{"compound": "YMoF6", "space_group": "R-3, no. 148", "method": "r2SCAN+U", "hull distance [meV atom⁻¹]": 53, "ρ_calc [g/cc]": 3.47}
{"compound": "Bi2Te3", "space_group": "R-3c, no. 167", "measured": "Bi2Te3 (R-3m): cohesive energy 2.34 eV per atom (heats of formation), formation enthalpy -78.2 kJ/mol; Bi2Te3 (hexagonal, R-3m): density 7.74 g/cm³ (298 K)", "method": "r2SCAN+rVV10", "hull distance [meV atom⁻¹]": 110, "E_coh per atom [eV/atom]": 2.68, "ρ_calc [g/cc]": 7.05, "energy of formation including the spin-orbit interaction [eV/atom]": -0.073}
{"compound": "VSbO4", "space_group": "I41md, no. 109", "measured": "VSbO4 (P42/mnm): density 5.98 g/cm³", "method": "r²SCAN", "hull distance [meV atom⁻¹]": 0.0, "E_coh per atom [eV/atom]": 5.17, "ρ_calc [g/cc]": 5.96, "energy of formation including the spin-orbit interaction [eV/atom]": -2.071}
{"compound": "Na3PuS4", "space_group": "P2/c, no. 13", "method": "r²SCAN", "hull distance [meV atom⁻¹]": 72, "E_coh per atom [eV/atom]": 3.74, "ρ_calc [g/cc]": 4.04, "energy of formation including the spin-orbit interaction [eV/atom]": -1.481}
{"compound": "C16H12O11U", "space_group": "P-1, no. 2", "method": "r2SCAN+rVV10", "hull distance [meV atom⁻¹]": 148, "E_coh per atom [eV/atom]": 5.49, "ρ_calc [g/cc]": 2.45, "energy of formation including the spin-orbit interaction [eV/atom]": -0.773}
{"compound": "In2GaPuI6", "space_group": "R3, no. 146", "method": "r2SCAN+rVV10", "hull distance [meV atom⁻¹]": 79, "E_coh per atom [eV/atom]": 2.85, "ρ_calc [g/cc]": 5.03, "energy of formation including the spin-orbit interaction [eV/atom]": -0.753}
{"compound": "Ba2Ta3WO12", "space_group": "R-3m", "method": "r2SCAN+U", "hull distance [meV atom⁻¹]": 107, "ρ_calc [g/cc]": 7.05}
{"compound": "AuGaO2", "space_group": "R-3m", "method": "r²SCAN", "hull distance [meV atom⁻¹]": 3, "E_coh per atom [eV/atom]": 4.32, "ρ_calc [g/cc]": 10.31, "energy of formation including the spin-orbit interaction [eV/atom]": -1.327}